DFT results

* Ta2V2CN3 (space group P3m1): MACE-MPA-0 (machine-learned potential) minimum optical phonon frequency ω_min at the Γ point (imaginary modes negative) 77.13 cm⁻¹
* TiSn₂Pt₂Te₁₀ (space group P3m1): rev-vdW-DF2 theoretical band-gap energy 0.0 eV
* Cs₂MgSnTe₄ (100) surface (space group I4̄2m), 13.6 Å thick layer: N12-SX theoretical minimum direct band gap 2.232 eV
* NaBC (space group P6₃/mmc): r2SCAN meta-GGA ρ 2.68 g/cm3, energy relative to competing phases 24 meV/atom, cohesion energy 5.08 eV per atom
* NH₄Fe₃(SO₄)₂(OH)₆ (space group C2): HSE06 hybrid DFT theoretical band-gap energy 3.6 eV
* VRh2Zn (space group Fm-3m): r2SCAN meta-GGA real part ε1 of the complex permittivity for 633 nm light 11, imaginary dielectric function ε2(633 nm) 27
* I4₁/amd SrCu₂O₂ (100) covered by Fm3̄m aluminum (111): r²SCAN+rVV10 with HSE06 band edges (remark: this method failed a lab check: a barrier's change between two metals on one substrate) Schottky barrier height for electrons 2.00 eV, Schottky barrier height for holes 1.09 eV
* AlNbO3 (space group Pmn21): r2SCAN meta-GGA r2SCAN full-QHA average linear CTE at room temperature 2.0 ppm/K, percentage of the positive CTE contribution offset by negative-Grüneisen modes at room temperature (r2SCAN) 43 %